Computed values

## C7H5P [Pc], -0.5% uniaxial strain along [010]
HSE06+D3 results
remark: doubtful: the cell may not be fully relaxed
calculated band gap E_g: 3.84 eV

## V5Cr4Co [P4/mmm, No. 123]
r²SCAN results
rigidity modulus: 69.2 GPa
Young's modulus: 180 GPa
Poisson's ratio (μ): 0.30
ρ: 6.94 g cm⁻³
bulk modulus: 152 GPa
universal elastic anisotropy (A_U): 0.71

## NaAg2LaP2 [P-3m1, No. 164]
r²SCAN results
mean atomic volume: 21.0 Å³/atom

## Hf2Pd9Ga [P4/mmm, No. 123]
r²SCAN results
interband imaginary permittivity ε″ at 3 eV: 19
interband imaginary permittivity ε″ at 5 eV: 8.2

## Ti4CoBi2 [I4/mcm]
r²SCAN results
DOS at E_F: 0.38 per eV per atom

## LiSrCaMg2AlN4 [P21/m]
r2SCAN+U ΔSCF, scaled to measurement results
estimated E_abs (Ce³⁺, lowest 4f→5d): 1.80 eV

## Ta4Nb4NiPd3 [I4mm], at 3 GPa
PET-OMAD-S (machine-learned potential) results
mean atomic volume: 16.0 Å³/atom

## Ca2Ge [Pnma, No. 62], interstitial Li atom, Δμ at the growth limit of lowest defect ΔH_f
r2SCAN with HSE06 band edges results
ΔE_f(q = +1) with the Fermi energy at the VBM: 0.47 eV
ΔE_f(q = 0) with the Fermi energy at the VBM: 1.20 eV

## NiCu4ZnAl2 [P4/mmm, No. 123]
r²SCAN results
bulk modulus B: 151 GPa

## UPtGe [Imm2, No. 44]
r²SCAN results
calculated band-gap energy (incl. SOC): 0.00 eV

## Ta3Al2C [P4_132, No. 213]
r²SCAN results
ΔH_f: -0.53 eV/atom

## D022 MoNi3(100) surface, 7.1 Å thin film
r²SCAN results
density of states N(E) averaged over approximately E_F ± 0.2 eV: 0.799 states/eV per atom

## CdThF6 [Fm-3m, No. 225]
r²SCAN results
m_e*: 0.75 m₀

## TiNb2Ir5 [Pbam, No. 55]
r²SCAN results
perceptual lightness L*: 80
CIELAB red-green coordinate a*: 1
colour coordinate b*: -2
chroma C*: 2

## Cs2KSb2Cl9 [P-3m1, No. 164]
r2SCAN+rVV10 shifted to the HSE06 gap results
photon energy at which the direct absorption coefficient reaches 1 μm⁻¹: 3.00 eV
calculated E_onset − E_g: 0.08 eV
photon energy at which the direct absorption coefficient reaches 10 μm⁻¹: 3.23 eV
α at 589 nm (direct transitions only): 0.00 per μm
maximum theoretical PV efficiency for a 0.5-micrometer-thick absorber (direct absorption only): 4.4 %

## C8H4CuN4NiS4 [P42/mmc], at 300 K
r2SCAN+rVV10 results
lattice contribution to the thermal conductivity along a within one grain of size 100 nm: 1.3 W/mK
grain-interior phonon thermal conductivity parallel to b at 100 nm grain size: 1.3 W/mK

## NiRhSn4 [P4/mmm, No. 123]
r²SCAN results
rigidity modulus: 38 GPa
Young's modulus: 102 GPa

## In7Bi [Fm-3m, No. 225]
r²SCAN results
electric field gradient V_zz at Bi: 0.00 ×10²¹ V/m²

## La3BiSe3 [C2/m, No. 12]
HSE results
average Se-site bond length (4 nearest neighbors): 2.992 Å

## Cr2Ti3V(PO4)6 [P1, No. 1]
r2SCAN+U results
electric field gradient V_zz at V: -6.29 ×10²¹ V/m²
V quadrupolar asymmetry parameter η_Q: 0.99
magnitude of the V quadrupole coupling constant: 7.91 MHz
maximum vanadium nuclear quadrupole resonance (NQR) frequency: 1.52 MHz

## RbKSiOSeS [P-1, No. 2]
r2SCAN+rVV10 results
electric field gradient V_zz at Rb: -5.05 ×10²¹ V/m²
Rb quadrupolar asymmetry parameter η_Q: 0.85
magnitude of the Rb quadrupole coupling constant: 16.3 MHz
maximum rubidium nuclear quadrupole resonance (NQR) frequency: 9.07 MHz
electric field gradient V_zz at K: 1.65 ×10²¹ V/m²
K quadrupolar asymmetry parameter η_Q: 0.84

## SiCl4 [I-43m, No. 217], pressure: 1 GPa
GW (G0W0 from HSE06) results
calculated band gap E_g: 9.33 eV

## ErS2 [P21/c], at 600 K
r²SCAN results
ω at 50% κ_ph accumulation: 48 cm-1
ω at 90% κ_ph accumulation: 138 cm-1

## HfPt4S4Se6 [Cm, No. 8], two-dimensional crystal, 2-layer slab
MACE-MPA-0+D3(BJ) (machine-learned potential) results
cleavage energy: 0.62 J/m²

## Sc4SbTe4 [C2/m, No. 12], ε = +2% along [001], all other strain components zero
r²SCAN results
average nearest-neighbor distance ⟨d_NN⟩: 2.927 Å
minimum distance from Te to its nearest neighbors: 2.916 Å
largest Te–ligand distance in the first coordination shell: 2.988 Å

## tetragonal scheelite BiVO4 [I4_1/a, No. 88], ε_biax = +1.6% in the (001) plane, all other strains zero
r²SCAN results
hole effective mass m_h* harmonically averaged over directions: 1.189 m₀
elastic strain energy: 6.615 meV/atom
mean in-plane stress (negative in compression): 5.009 GPa

## RbPd2F5 [Imma, No. 74]
r²SCAN results
elastic tensor component C11: 53.0 GPa
elastic tensor component C12: 27.0 GPa
elastic tensor component C13: 24.4 GPa
elastic tensor component C22: 82.3 GPa
elastic tensor component C23: 26.6 GPa
elastic tensor component C33: 57.6 GPa

## crystalline Au3Mo/a-HfO2 interface, with 2 interfacial O atoms per nm²
r²SCAN results
remark: a learned potential made the glass
metal work function after separation from the dielectric: 5.358 eV
ideal work of separation with unrelaxed surfaces: 2.006 J/m²

## Sr3CaPa2N6 [C2/m, No. 12]
r²SCAN results
mean atoms-in-molecules (AIM) charge on Sr: 1.43 e
mean atoms-in-molecules (AIM) charge on Ca: 1.46 e
mean atoms-in-molecules (AIM) charge on Pa: 2.48 e
mean atoms-in-molecules (AIM) charge on N: -1.79 e

## ScNb2Mn3 [P4/mmm, No. 123]
r2SCAN+SOC results
magnetocrystalline anisotropy energy per unit volume: 0.39 MJ/m³
E_MAE: 0.083 meV per magnetic atom
magnetic anisotropy field H_K: 1.3 T
magnetic hardness parameter √(K/(μ₀M_s²)): 0.97
theoretical maximum energy product: 104 kJ/m³
spin magnetization μ₀M: 0.72 T

## BaZn(CO3)F2 [P6_3/m, No. 176]
r²SCAN results
E_above_hull: 0.0 meV/atom
cohesive energy: 5.25 eV/atom
ρ: 4.99 g cm⁻³

## Y2ZrTe4 [C2/m, No. 12]
r2SCAN+rVV10 results
ΔH_f: -1.43 eV/atom